First-principles data

crystal, symmetry, theory, result
Ir3AgCu2Al2, Pmmm, r²SCAN, cell volume 108.0 Å³; number of atoms in the cell 8; volume per atom 13.51 Å³
Cr4Te3Se5, R3, r²SCAN, cell volume (hexagonal axes) 768.8 Å³; number of formula units Z 3
FePt4, I4/m, r²SCAN, cell volume (10 atoms) 148.4 Å³
Zr2TaC2N, I4/mmm, r²SCAN, cell volume (12 atoms) 145.5 Å³; volume per atom 12.13 Å³
Ca15Zn4BeO20, P1, r²SCANh, cell volume (Z = 1) 517.6 Å³
TiMoSi2, Imm2, GGA-PBEsol, cell volume (8 atoms) 114.9 Å³
AgAlSnSe4, I-4, GGA-PBEsol, cell volume 366.8 Å³; number of atoms in the cell 14
TaMo3, P4/mmm, GGA-PBEsol, cell volume (Z = 1) 63.43 Å³
La2IrSi, I41md, r²SCAN, cell volume 404.2 Å³; number of formula units Z 4
Fe3Co4Si, I4/mmm, GGA-PBEsol, cell volume 345.2 Å³; number of atoms in the cell 32
CaMgS2, P4/mmm, r²SCAN, cell volume 82.39 Å³; number of atoms in the cell 4
Mg2SnTe4, I-4, r²SCAN+rVV10, cell volume 485.0 Å³; number of formula units Z 2; volume per atom 34.64 Å³
RaPb2Cl6, Immm, r²SCAN+rVV10, cell volume 544.1 Å³; number of atoms in the cell 18
BaBiO(BO3), Pnma, r²SCAN, cell volume (Z = 4) 432.6 Å³
Cs2Cd2Br5Cl, I4/mmm, PET-OMAD-S (machine-learned potential), cell volume 643.7 Å³; number of formula units Z 2
BaOs2O6, I4122, r²SCAN, cell volume (36 atoms) 510.5 Å³; volume per atom 14.18 Å³